According to r2SCAN meta-GGA, Rb₂VSe₃ (space group C2/m, no. 12) has a Curie Weiss temperature of -308 K.
At the r2SCAN meta-GGA level, C₆H₂₆As₂Mn₃N₈S₆ (space group P-1, no. 2) shows a Curie Weiss temperature of -132 K.
At the r²SCAN+U+rVV10 level, CuRe₂(NH₃)₄O₈ (space group P-1, no. 2) shows a Curie Weiss temperature of -2.3 K.
According to r2SCAN meta-GGA, MgFe₂P₂ (space group I4/mmm, no. 139) (remark: The state that began with all its spins parallel has lost its moments, and lies 7.9 meV per spin above this order in r2SCAN, which is far less than parallel spins do in the model. So its spins don't follow the model, and none of these values can be relied on) has a Curie Weiss temperature of -379 K.
According to r²SCAN+U, Sr2MnSi2O7 (space group P-421m) has a Curie Weiss temperature of -7.0 K.
According to r²SCAN+U+rVV10, Cs₂CaVBr₆ (space group R-3m, no. 166) has a Curie Weiss temperature of -5.0 K.
At the r²SCAN+U+rVV10 level, KVAsI₆ (space group P312, no. 149) shows a Curie Weiss temperature of -7.7 K.
At the r²SCAN+U level, Sr6MgW4O18 (space group P1) shows a Curie Weiss temperature of -4.9 K.